Within r2SCANh, In<sub>2</sub>AlP<sub>2</sub>As [P3m1] (under biaxial strain of +0.8% in the (0001) plane) is found to have a calculated band gap of 1.55 eV.